Computed values

Pd$_4$Pt$_5$Zn in P4/mmm, no. 123 by DFT-r2SCAN → interband ε2 (3 eV) 10, interband ε2 (5 eV) 4.4